Calculated properties

Calculations on Rb3Ru2O6 [R3] with r2SCAN yield an E_hull of 0.0 meV atom⁻¹, an atomisation energy per atom of 4.34 eV per atom and a density of 4.81 g/cm^3.

With r2SCAN, we obtain for Cs2S2O3·H2O [No. 12] an E_hull of 28 meV atom⁻¹, an atomisation energy per atom of 3.82 eV per atom and a density of 3.57 g/cm^3.

With r2SCAN+rVV10, we obtain for C6H17GeN3S3 [No. 2] an E_hull of 87 meV atom⁻¹, an atomisation energy per atom of 4.01 eV per atom and a density of 1.74 g/cm^3.

With r2SCAN, we obtain for KNa2NiO2 [No. 139] an E_hull of 18 meV atom⁻¹, an atomisation energy per atom of 3.44 eV per atom and a density of 3.01 g/cm^3.

With r2SCAN, we obtain for Sr3MgPtO6 [R-3c] an E_hull of 0.0 meV atom⁻¹, an atomisation energy per atom of 5.21 eV per atom, a density of 6.45 g/cm^3 and a DFT+SOC formation energy of -2.501 eV per atom.

With r2SCAN+rVV10, we obtain for TaOF3 [Cmcm] an E_hull of 0.0 meV atom⁻¹, an atomisation energy per atom of 6.21 eV per atom, a density of 6.60 g/cm^3 and a DFT+SOC formation energy of -3.439 eV per atom.

With r2SCAN+U, we obtain for NiAu2InO6 [No. 15] an E_hull of 59 meV atom⁻¹, a density of 9.29 g/cm^3 and a DFT+SOC formation energy of -0.830 eV per atom.

With r2SCAN, we obtain for LiIrPbH6 [F-43m] an E_hull of 11 meV atom⁻¹, an atomisation energy per atom of 3.03 eV per atom, a density of 7.02 g/cm^3 and a DFT+SOC formation energy of -0.159 eV per atom.

With r2SCAN+rVV10, we obtain for Hg(PF6)I [No. 1] an E_hull of 0.0 meV atom⁻¹, an atomisation energy per atom of 3.49 eV per atom, a density of 5.15 g/cm^3 and a DFT+SOC formation energy of -2.253 eV per atom.

With r2SCAN+rVV10, we obtain for Rb4Ce3TbS8 [No. 166] an E_hull of 4 meV atom⁻¹, a density of 4.21 g/cm^3 and a net magnetisation (Tb-4f moments not included) of 0.00 μB per formula unit.

Calculations on Cs4NpBr7 [C2/m] with r2SCAN+U yield an E_hull of 51 meV atom⁻¹ and a density of 4.02 g/cm^3.

With r2SCAN, we obtain for Rb2CaBe2S4 [No. 12] an E_hull of 43 meV atom⁻¹, an atomisation energy per atom of 4.08 eV per atom and a density of 2.89 g/cm^3.

Calculations on KV4O8 [No. 12] with r2SCAN+U yield an E_hull of 2 meV atom⁻¹ and a density of 4.22 g/cm^3.

Calculations on RbScAs2O7 [No. 14] with r2SCAN yield an E_hull of 0.0 meV atom⁻¹, an atomisation energy per atom of 4.91 eV per atom and a density of 3.69 g/cm^3.

With r2SCAN, we obtain for In3AlP4 [No. 215] an E_hull of 9 meV atom⁻¹, an atomisation energy per atom of 3.50 eV per atom and a density of 4.23 g/cm^3.

Calculations on Rb3PaGe2Te6 [No. 12] with r2SCAN+rVV10 yield an E_hull of 37 meV atom⁻¹, an atomisation energy per atom of 3.53 eV per atom, a density of 5.42 g/cm^3 and a DFT+SOC formation energy of -0.828 eV per atom.